First-principles data

At the DFT (r2SCAN) level, CoPt2 (I4/mmm) shows a net magnetisation of 2.76 μB per formula unit.
At the DFT (r2SCAN) level, Hf2Ta3Si4 (Pnma) shows a net magnetisation per formula unit of 0.00 μ_B.
According to r2SCAN+rVV10, wurtz-kesterite Li2ZnGeSe4 has a total magnetic moment of 0.00 μB per formula unit.
At the PBEsol+SOC level, ScPtCoCu (Pmmm) (remark: another spin order may be lower) shows a magnetic moment per formula unit of 0.63 μB.
According to hybrid DFT (HSE06), Sc5Hf3O9N3 (R-3) has a magnetic moment of 0.00 μB/formula unit.
According to DFT (r2SCAN), ScPt4Al (Cmcm) has a net moment of 0.00 μB/formula unit.
At the PBEsol+SOC level, LiFe3C (Pm-3m) shows a magnetic moment of 5.00 μB per formula unit.
At the DFT (PBE) level, PtNi2 (P-3m1) (remark: another spin order may be lower) shows a magnetic moment of 1.59 μB/formula unit.
According to DFT (PBEsol), Fe6CoNi (Amm2) (remark: another spin order may be lower) has a total magnetic moment of 17.62 μB/formula unit.
At the DFT (r2SCAN) level, NiTi (P31m) shows a net magnetic moment of 0.37 μB/formula unit.
At the r2SCAN+rVV10 level, NbS2 (R-3m) shows a magnetic moment per formula unit of 0.00 μB.
At the r2SCAN+U level, LiNiP3O9 (R3) (remark: the magnetic order is undecided) shows a net magnetisation per formula unit of 2.00 μ_B.